Computed values

Crystal & Case & Theory & Result \\
\hline
CuPt-ordered Ga$_{0.5}$Al$_{0.5}$As & silicon on the aluminum site, in the growth regime where the defect forms most readily & r²SCAN with HSE06 band edges & E$_{form}$ (E$_F$ at midgap) 0.33 eV \\
kesterite CZTS & electrons & HSE06 + spin-orbit coupling & maximum power factor divided by relaxation time at 300 K 3.6 ×10¹⁰ W/(m K² s); maximum power factor divided by relaxation time at 600 K 12 ×10¹⁰ W/(m K² s); maximum power factor divided by relaxation time at 900 K 21 ×10¹⁰ W/(m K² s) \\